compound & symmetry & system & theory & remark & result \\
\hline
Ba2SrB2O6 & C2/m & conduction electrons & r2SCAN + SOC & - & Seebeck coefficient at 600 K and a carrier concentration of 1e+18 cm⁻³ -537 uV/K; Seebeck coefficient at 600 K and a carrier concentration of 1e+19 cm⁻³ -340 uV/K; Seebeck coefficient at 600 K and a carrier concentration of 1e+20 cm⁻³ -158 uV/K; Seebeck coefficient at 600 K and a carrier concentration of 1e+21 cm⁻³ -46 uV/K \\
AlNiY & P-62m & - & r²SCAN & - & superconducting gap parameter Δ 0.26 meV; spread in the pairing gap Δ 35 %; London penetration length 60 nm; coherence length 200 nm; phonon-enhanced Sommerfeld coefficient 8.5 mJ/(K² mol of formula units); electronic density of states N(E_F) for both spin directions 0.78 per eV per atom \\
SnTe2S6 & C2/m & holes & r2SCAN + SOC & The undoped crystal's own electrons and holes change the coefficient by 10 μV/K or more up to 10¹⁸ per cm³ at 600 K and up to 10¹⁹ at 900 K, and the second set's often at heavier doping and lower temperature too. Those values hang on the gap, and on giving electrons and holes the same relaxation time. r2SCAN usually makes a gap too narrow. HSE06 gives these bands a gap of 1.13 eV & Seebeck coefficient at 600 K and a carrier concentration of 1e+18 cm⁻³ 726 uV/K; Seebeck coefficient at 600 K and a carrier concentration of 1e+19 cm⁻³ 537 uV/K; Seebeck coefficient at 600 K and a carrier concentration of 1e+20 cm⁻³ 339 uV/K; Seebeck coefficient at 600 K and a carrier concentration of 1e+21 cm⁻³ 144 uV/K \\
a-Si0.66Ca0.34O1.228N0.288 & - & - & r2SCAN+rVV10 & a learned potential made the glass; this method failed its lab check; its conductivities tend to be low & Allen-Feldman thermal conductivity at 100 K 0.446 W/mK; Allen-Feldman thermal conductivity at 150 K 0.621 W/mK; Allen-Feldman thermal conductivity at 200 K 0.738 W/mK; Allen-Feldman thermal conductivity at 250 K 0.820 W/mK; Allen-Feldman thermal conductivity at 400 K 0.961 W/mK; Allen-Feldman thermal conductivity at 500 K 1.01 W/mK \\
TiCdBr6 & R-3 & - & GGA-PBEsol & without LO-TO splitting & maximum zone-center phonon frequency (no LO-TO splitting) 227 cm⁻¹ \\
HfSi2 on H-terminated diamond(001) & - & - & r²SCAN & - & interface energy E_int 1.75 J/m2 \\
xenotime YPO4 & I41/amd & neutral O vacancy, O-rich & r²SCAN & - & formation energy E_f 5.30 eV \\
V5Te4 & C2/m & - & r²SCAN & - & bulk modulus K 52 GPa \\
CoYBa2O5 & P2_1 & - & r2SCAN+U & - & Co–O nearest-neighbor distance 1.77 Å; Y–O nearest-neighbor distance 2.16 Å; Ba–O nearest-neighbor distance 2.68 Å \\
SnBaO3 & R-3 & - & r²SCAN & - & mean Bader effective charge Q_B of Ba 1.59 e; mean Bader effective charge Q_B of Sn 2.50 e; mean Bader effective charge Q_B of O -1.36 e \\
LaPdIrO6 & P-31c & - & r²SCAN & - & mean atoms-in-molecules (AIM) basin volume for La 19.3 Å³; mean atoms-in-molecules (AIM) basin volume for Pd 11.0 Å³; mean atoms-in-molecules (AIM) basin volume for Ir 11.4 Å³; mean atoms-in-molecules (AIM) basin volume for O 13.3 Å³ \\
MgSr3Sb2O9 & P-3m1 & - & HSE & - & theoretical energy gap 2.99 eV \\